Simulation summary

crystal, symmetry, functional, unit cell volume (Z = 4) [Å³]
InTe, "Pnnm, orthorhombic", WC, 235.8